[r²SCAN] Ti4MoC4 [I4/m], (001) surface, ending in Ti4MoC4 over Ti4MoC4: azimuthally averaged tensile surface stress = 3.2 N/m
[r2SCAN+rVV10] Cs3Tl2Cl9(10-11) surface [R-3c, No. 167], terminated by Cl (out of CsCl3), with CsCl2 (out of CsCl3) and Tl beneath: azimuthally averaged tensile surface stress = 0.1 N/m
[r²SCAN] L10 CoNi [P4/mmm], (100) surface, ending in half a plane of Co over Ni: azimuthally averaged tensile surface stress = 2.0 N/m
[r²SCAN] YbNi4Cd(100) surface [F-43m, No. 216], terminated by a half-occupied layer of Yb, with 2 Ni beneath: azimuthally averaged tensile surface stress = 1.5 N/m
[r²SCAN] LaIr3B2(10-10) surface [P6/mmm, No. 191], terminated by a half-occupied layer of LaIr, with B beneath: azimuthally averaged tensile surface stress = 2.2 N/m
[r²SCAN] TiNbN2(100) surface [P4/mmm, No. 123], terminated by a half-occupied layer of NbN, with TiN beneath: azimuthally averaged tensile surface stress = 2.7 N/m
[r²SCAN] Ta10W(010) surface [C2/m, No. 12], Ta10W-terminated, with Ta10W beneath: azimuthally averaged tensile surface stress = 2.8 N/m
[r²SCAN] Rh2CrSn [I4/mmm], (001) surface, ending in half a plane of CrSn over 2 Rh: azimuthally averaged tensile surface stress = 0.8 N/m
[r²SCAN] La3GaOS5(001) surface [Pnma, No. 62], S-terminated, with GaS beneath: azimuthally averaged tensile surface stress = 1.9 N/m
[r2SCAN+rVV10] B1 YBi(111) surface, terminated by a half-occupied layer of Y, with Bi beneath: azimuthally averaged tensile surface stress = -0.6 N/m
[r²SCAN] Ni5Ge3 [C2/c], (101) surface, ending in NiGe over Ni3Ge: azimuthally averaged tensile surface stress = 2.7 N/m
[r²SCAN] ScHf6N8(111) surface [Fm-3m, No. 225], terminated by a half-occupied layer of Hf, with 4 N beneath: azimuthally averaged tensile surface stress = -1.0 N/m